{"compound": "NiCoP4O12 (cobalt nickel cyclotetraphosphate)", "space_group": "C2/c, no. 15", "method": "r2SCAN+U", "electron DOS effective mass [m_0]": 21, "effective density of states at the conduction band edge at 300 K [cm⁻³]": 2.4e+21, "E(next same-spin CB) − E(lowest CB) [eV]": 0.00, "valence-band density-of-states effective mass [m_0]": 24, "effective density of states for holes at T = 300 K [cm⁻³]": 3e+21, "spacing between the uppermost valence band and the next one of like spin [eV]": 0.00}